DFT results

We ran r²SCAN+rVV10 on monoclinic C13H11N in Pc and found that its electric field gradient (EFG) V_zz at nitrogen nuclei is -9.56 ×10²¹ V/m², its N-site field-gradient asymmetry parameter is 0.30, its magnitude of the N quadrupole coupling constant is 4.72 MHz and its highest pure quadrupole resonance frequency of nitrogen is 3.90 MHz.
When monoclinic K2GaF5 in C2/m is calculated with DFT-r2SCAN, the electric field gradient (EFG) V_zz at gallium nuclei is -3.14 ×10²¹ V/m², the Ga-site field-gradient asymmetry parameter is 0.57, the magnitude of the Ga quadrupole coupling constant is 13.0 MHz and the highest pure quadrupole resonance frequency of gallium is 6.84 MHz.
When pentlandite-type Co8RuS8 is calculated with DFT-r2SCAN, the electric field gradient (EFG) V_zz at cobalt nuclei is -0.64 ×10²¹ V/m², the Co-site field-gradient asymmetry parameter is 0.65, the magnitude of the Co quadrupole coupling constant is 6.54 MHz, the highest pure quadrupole resonance frequency of cobalt is 1.34 MHz, the electric field gradient (EFG) V_zz at ruthenium nuclei is -0.54 ×10²¹ V/m² and the Ru-site field-gradient asymmetry parameter is 0.46.
When monoclinic CsHSO4 in P21/c is calculated with DFT-r2SCAN, the electric field gradient (EFG) V_zz at cesium nuclei is 2.67 ×10²¹ V/m², the Cs-site field-gradient asymmetry parameter is 0.82, the magnitude of the Cs quadrupole coupling constant is 0.221 MHz, the highest pure quadrupole resonance frequency of cesium is 0.044 MHz, the electric field gradient (EFG) V_zz at hydrogen nuclei is 2.33 ×10²¹ V/m² and the H-site field-gradient asymmetry parameter is 0.17.
We ran r²SCAN+rVV10 on LiGeSbF6 in P3 and found that its electric field gradient (EFG) V_zz at lithium nuclei is 0.01 ×10²¹ V/m², its Li-site field-gradient asymmetry parameter is 0.00, its magnitude of the Li quadrupole coupling constant is 0.0098 MHz, its highest pure quadrupole resonance frequency of lithium is 0.0049 MHz, its electric field gradient (EFG) V_zz at germanium nuclei is -17.2 ×10²¹ V/m² and its Ge-site field-gradient asymmetry parameter is 0.00.
We ran DFT-r2SCAN on YCo3Al2 in P6/mmm and found that its electric field gradient (EFG) V_zz at aluminum nuclei is 3.25 ×10²¹ V/m², its Al-site field-gradient asymmetry parameter is 0.86, its magnitude of the Al quadrupole coupling constant is 11.5 MHz and its highest pure quadrupole resonance frequency of aluminum is 3.12 MHz.
We ran DFT-r2SCAN on rhombohedral La3Ir2 in R-3c and found that its electric field gradient (EFG) V_zz at lanthanum nuclei is 7.62 ×10²¹ V/m², its La-site field-gradient asymmetry parameter is 0.55, its magnitude of the La quadrupole coupling constant is 38.0 MHz and its highest pure quadrupole resonance frequency of lanthanum is 7.87 MHz.
We ran DFT-r2SCAN on RbCd2F5 in Immm and found that its electric field gradient (EFG) V_zz at rubidium nuclei is -4.87 ×10²¹ V/m², its Rb-site field-gradient asymmetry parameter is 0.35, its magnitude of the Rb quadrupole coupling constant is 15.7 MHz, its highest pure quadrupole resonance frequency of rubidium is 8.02 MHz, its electric field gradient (EFG) V_zz at cadmium nuclei is -3.56 ×10²¹ V/m² and its Cd-site field-gradient asymmetry parameter is 0.14.
We ran DFT-r2SCAN on TbPt4In in F-43m and found that its electric field gradient (EFG) V_zz at terbium nuclei is 0.00 ×10²¹ V/m² and its electric field gradient (EFG) V_zz at indium nuclei is 0.00 ×10²¹ V/m².
When pentaerythritol (C5H12O4) is calculated with r²SCAN+rVV10, the electric field gradient (EFG) V_zz at oxygen nuclei is -16.0 ×10²¹ V/m², the O-site field-gradient asymmetry parameter is 0.93, the magnitude of the O quadrupole coupling constant is 9.93 MHz and the highest pure quadrupole resonance frequency of oxygen is 2.66 MHz.
When BaCaMg2Pd in P4/mmm is calculated with DFT-r2SCAN, the electric field gradient (EFG) V_zz at palladium nuclei is 12.2 ×10²¹ V/m², the Pd-site field-gradient asymmetry parameter is 0.00, the magnitude of the Pd quadrupole coupling constant is 194 MHz and the highest pure quadrupole resonance frequency of palladium is 58.3 MHz.
We ran DFT-r2SCAN on trigonal HfNb3Cr8 in P3m1 and found that its electric field gradient (EFG) V_zz at hafnium nuclei is 1.94 ×10²¹ V/m², its Hf-site field-gradient asymmetry parameter is 0.00, its magnitude of the Hf quadrupole coupling constant is 158 MHz and its highest pure quadrupole resonance frequency of hafnium is 33.9 MHz.
When orthorhombic Na3Ba2EuBiSb2 in Amm2 is calculated with r²SCAN+rVV10, the electric field gradient (EFG) V_zz at antimony nuclei is -2.99 ×10²¹ V/m², the Sb-site field-gradient asymmetry parameter is 0.84, the magnitude of the Sb quadrupole coupling constant is 39.2 MHz and the highest pure quadrupole resonance frequency of antimony is 10.6 MHz.
We ran DFT-r2SCAN on ZrFe2Pd8 in C2/m and found that its electric field gradient (EFG) V_zz at zirconium nuclei is -1.09 ×10²¹ V/m², its Zr-site field-gradient asymmetry parameter is 0.65, its magnitude of the Zr quadrupole coupling constant is 4.62 MHz, its highest pure quadrupole resonance frequency of zirconium is 1.29 MHz, its electric field gradient (EFG) V_zz at iron nuclei is 1.37 ×10²¹ V/m² and its Fe-site field-gradient asymmetry parameter is 0.21.
We ran DFT-r2SCAN on monoclinic La8Ga2Si in C2/m and found that its electric field gradient (EFG) V_zz at gallium nuclei is -2.85 ×10²¹ V/m², its Ga-site field-gradient asymmetry parameter is 0.18, its magnitude of the Ga quadrupole coupling constant is 11.8 MHz, its highest pure quadrupole resonance frequency of gallium is 5.91 MHz, its electric field gradient (EFG) V_zz at silicon nuclei is 1.75 ×10²¹ V/m² and its Si-site field-gradient asymmetry parameter is 0.06.
We ran r²SCAN+U on tetragonal Mg30ZnNiO32 in P4/mmm and found that its electric field gradient (EFG) V_zz at zinc nuclei is 0.55 ×10²¹ V/m², its Zn-site field-gradient asymmetry parameter is 0.00, its magnitude of the Zn quadrupole coupling constant is 1.63 MHz, its highest pure quadrupole resonance frequency of zinc is 0.489 MHz, its electric field gradient (EFG) V_zz at nickel nuclei is -0.64 ×10²¹ V/m² and its Ni-site field-gradient asymmetry parameter is 0.00.
We ran DFT-r2SCAN on tetragonal YSc2Pt3 in P4/mmm and found that its electric field gradient (EFG) V_zz at yttrium nuclei is -4.61 ×10²¹ V/m², its Y-site field-gradient asymmetry parameter is 0.00, its electric field gradient (EFG) V_zz at scandium nuclei is 0.75 ×10²¹ V/m², its Sc-site field-gradient asymmetry parameter is 0.00, its magnitude of the Sc quadrupole coupling constant is 3.98 MHz and its highest pure quadrupole resonance frequency of scandium is 0.853 MHz.
We ran r²SCAN+rVV10 on triclinic C4H7Al3FN2O12P3 in P-1 and found that its electric field gradient (EFG) V_zz at fluorine nuclei is -6.84 ×10²¹ V/m² and its F-site field-gradient asymmetry parameter is 0.55.
We ran DFT-r2SCAN on Mn2Ni9Zn in P4/mmm and found that its electric field gradient (EFG) V_zz at manganese nuclei is -0.13 ×10²¹ V/m², its Mn-site field-gradient asymmetry parameter is 0.00, its magnitude of the Mn quadrupole coupling constant is 1.01 MHz, its highest pure quadrupole resonance frequency of manganese is 0.302 MHz, its electric field gradient (EFG) V_zz at zinc nuclei is 0.25 ×10²¹ V/m² and its Zn-site field-gradient asymmetry parameter is 0.00.
When cubic Ba2MnTeO6 in Fm-3m is calculated with r²SCAN+U, the electric field gradient (EFG) V_zz at tellurium nuclei is 0.112 ×10²¹ V/m², the Te-site field-gradient asymmetry parameter is 0.00, the electric field gradient (EFG) V_zz at oxygen nuclei is 11.9 ×10²¹ V/m², the O-site field-gradient asymmetry parameter is 0.00 and the magnitude of the O quadrupole coupling constant is 7.36 MHz.
We ran DFT-r2SCAN on tetragonal Ta2CuAu in P4mm and found that its electric field gradient (EFG) V_zz at copper nuclei is -0.85 ×10²¹ V/m², its Cu-site field-gradient asymmetry parameter is 0.00, its magnitude of the Cu quadrupole coupling constant is 4.50 MHz and its highest pure quadrupole resonance frequency of copper is 2.25 MHz.
We ran DFT-r2SCAN on monoclinic LaPtH5 in C2/c and found that its electric field gradient (EFG) V_zz at lanthanum nuclei is -10.5 ×10²¹ V/m², its La-site field-gradient asymmetry parameter is 0.35, its magnitude of the La quadrupole coupling constant is 52.3 MHz and its highest pure quadrupole resonance frequency of lanthanum is 11.1 MHz.
We ran r²SCAN+U+rVV10 on triclinic C12H24Ca2CoN6O24 in P-1 and found that its electric field gradient (EFG) V_zz at calcium nuclei is 1.71 ×10²¹ V/m², its Ca-site field-gradient asymmetry parameter is 0.65, its magnitude of the Ca quadrupole coupling constant is 1.68 MHz, its highest pure quadrupole resonance frequency of calcium is 0.345 MHz, its electric field gradient (EFG) V_zz at cobalt nuclei is -16.9 ×10²¹ V/m² and its Co-site field-gradient asymmetry parameter is 0.18.
We ran DFT-r2SCAN on orthorhombic La2Pd3Zn in Fmmm and found that its electric field gradient (EFG) V_zz at zinc nuclei is 8.42 ×10²¹ V/m², its Zn-site field-gradient asymmetry parameter is 0.15, its magnitude of the Zn quadrupole coupling constant is 24.8 MHz and its highest pure quadrupole resonance frequency of zinc is 7.42 MHz.
We ran DFT-r2SCAN on cubic Nb6PtSb in Pm-3 and found that its electric field gradient (EFG) V_zz at niobium nuclei is -6.68 ×10²¹ V/m², its Nb-site field-gradient asymmetry parameter is 0.35, its magnitude of the Nb quadrupole coupling constant is 51.7 MHz, its highest pure quadrupole resonance frequency of niobium is 8.52 MHz, its electric field gradient (EFG) V_zz at platinum nuclei is 0.00 ×10²¹ V/m² and its electric field gradient (EFG) V_zz at antimony nuclei is 0.00 ×10²¹ V/m².
We ran DFT-r2SCAN on trigonal Cs2SeF6 in P-3m1 and found that its electric field gradient (EFG) V_zz at cesium nuclei is 1.72 ×10²¹ V/m², its Cs-site field-gradient asymmetry parameter is 0.00, its magnitude of the Cs quadrupole coupling constant is 0.142 MHz, its highest pure quadrupole resonance frequency of cesium is 0.030 MHz, its electric field gradient (EFG) V_zz at selenium nuclei is 0.28 ×10²¹ V/m² and its Se-site field-gradient asymmetry parameter is 0.00.
We ran DFT-r2SCAN on orthorhombic SrCa3Mg3 in Cmmm and found that its electric field gradient (EFG) V_zz at strontium nuclei is -2.32 ×10²¹ V/m², its Sr-site field-gradient asymmetry parameter is 0.82, its magnitude of the Sr quadrupole coupling constant is 17.1 MHz and its highest pure quadrupole resonance frequency of strontium is 2.69 MHz.
When Na2SrCaCl6 in R3 is calculated with r²SCAN+rVV10, the electric field gradient (EFG) V_zz at strontium nuclei is 1.52 ×10²¹ V/m², the Sr-site field-gradient asymmetry parameter is 0.00, the magnitude of the Sr quadrupole coupling constant is 11.2 MHz, the highest pure quadrupole resonance frequency of strontium is 1.87 MHz, the electric field gradient (EFG) V_zz at calcium nuclei is 0.29 ×10²¹ V/m² and the Ca-site field-gradient asymmetry parameter is 0.00.
When tetragonal PrCr4Al8 in I4/mmm is calculated with DFT-r2SCAN, the electric field gradient (EFG) V_zz at chromium nuclei is -3.02 ×10²¹ V/m², the Cr-site field-gradient asymmetry parameter is 0.48, the magnitude of the Cr quadrupole coupling constant is 11.0 MHz and the highest pure quadrupole resonance frequency of chromium is 5.69 MHz.
We ran r²SCAN+rVV10 on tetragonal Tl5Te2Cl in I4/mcm and found that its electric field gradient (EFG) V_zz at tellurium nuclei is 4.76 ×10²¹ V/m², its Te-site field-gradient asymmetry parameter is 0.27, its electric field gradient (EFG) V_zz at chlorine nuclei is 1.29 ×10²¹ V/m², its Cl-site field-gradient asymmetry parameter is 0.00, its magnitude of the Cl quadrupole coupling constant is 2.56 MHz and its highest pure quadrupole resonance frequency of chlorine is 1.28 MHz.
When monoclinic KUSiO5(OH) in P21 is calculated with DFT-r2SCAN, the electric field gradient (EFG) V_zz at hydrogen nuclei is 4.01 ×10²¹ V/m², the H-site field-gradient asymmetry parameter is 0.03, the magnitude of the H quadrupole coupling constant is 0.277 MHz, the highest pure quadrupole resonance frequency of hydrogen is 0.210 MHz, the electric field gradient (EFG) V_zz at silicon nuclei is -2.01 ×10²¹ V/m² and the Si-site field-gradient asymmetry parameter is 0.49.
When rhombohedral CaCo(SeO4)2 in R-3 is calculated with r²SCAN+U, the electric field gradient (EFG) V_zz at calcium nuclei is -0.22 ×10²¹ V/m², the Ca-site field-gradient asymmetry parameter is 0.00, the magnitude of the Ca quadrupole coupling constant is 0.215 MHz, the highest pure quadrupole resonance frequency of calcium is 0.046 MHz, the electric field gradient (EFG) V_zz at cobalt nuclei is 9.43 ×10²¹ V/m² and the Co-site field-gradient asymmetry parameter is 0.00.